Sr2SnRuO6 in C2/m was studied in r2SCAN, where its spin polarisation near the Fermi level equals -100 % and its maximum spin magnetic moment on a single atom equals 1.450 μ_B.

Within HSE06, a FePt5(110) slab in P4/mmm (film thickness 7.7 Å) is found to have a spin polarisation near the Fermi level of -5.98 % and a maximum spin magnetic moment on a single atom of 3.741 μ_B.

A (110)-cut slab of EuIn4 (roughly 9 Å in thickness, outermost In sites occupied by Sn) was studied in PBEsol, where its spin polarisation near the Fermi level equals 47.85 % and its maximum spin magnetic moment on a single atom equals 6.922 μ_B.

Nb2SnVS8 in Pmm2 was studied in r2SCAN+D3(BJ)-ATM (remark: doubtful), where its spin polarisation near the Fermi level equals -11.53 %.